Computed values

Calculations on the gold germanide Au4Ge (#87) with r²SCAN+SOC yield a volume of the conventional unit cell of 174.8 Å³ and a number of atoms in the cell of 10.